| crystal | space group | case | theory | remark | surface ionization potential (IP) [eV] |
|---|---|---|---|---|---|
| Rb2LiDyBr6 | Fm-3m | (100) surface, ending in half a plane of Rb2Br2 over LiDyBr4, from the bulk band edges | DFT-HSE06 | 4f levels left out | 6.66 |
| nickelpicromerite (K₂Ni(SO₄)₂·6H₂O) | - | (010) surface plane, O termination above H, from the bulk band edges | r2SCAN+U | - | 6.72 |
| SrW₂O₆ | C2/m | (111) surface plane, 2 O termination above W, from the bulk band edges | r2SCAN+U | - | 5.16 |
| C13H13AgN4O3S | P-1 | (-111) surface, ending in H (out of C2H) over O (out of OH), half a plane of C2H2, H (out of OH), 2 C (out of C2H) and H, from the bulk band edges | DFT-HSE06 | - | 6.04 |
| Ag₂HgSnTe₄ | I4̄2m | (001) surface plane | DFT-r2SCAN | - | 5.12 |
| Tm2OS2 | P21/c | (001) surface, ending in S over S and O, from the bulk band edges | DFT-HSE06 | 4f levels left out | 6.86 |
| NiF3 | R-3 | (0001) surface, ending in half a plane of Ni over 3 F, from the bulk band edges | r2SCAN+U | The electron affinity lies outside the usual range, so it may be wrong | 10.70 |
| zinc blende copper(I) chloride | - | (110) surface plane, a half layer of CuCl termination above CuCl, from the bulk band edges | DFT-r2SCAN | - | 5.15 |
| Ba₃Y₄O₉ | R32 | (101̄1) surface plane, O termination above O and Ba, from the bulk band edges | DFT-HSE06 | - | 5.43 |
| In₂Cr₃F₈ | P1̄ | (121) surface plane, 4 F termination above InCr, from the bulk band edges | r2SCAN+U+rVV10 | - | 4.67 |
| Mg₂GeO₄ (magnesium orthogermanate) | Pnma | (100) surface plane, Mg termination above 2 O, from the bulk band edges | DFT-r2SCAN | - | 5.95 |
| B₂CS | I4̄2d | (110) surface plane, 5.8-Å-thick slab | HSEsol | - | 5.77 |